DFT results

We ran DFT-r2SCAN on Y4PdPSe2 (space group P2/m) and found that its interband ε2 at 3 eV is 7.1 and its interband ε2 at 5 eV is 8.1.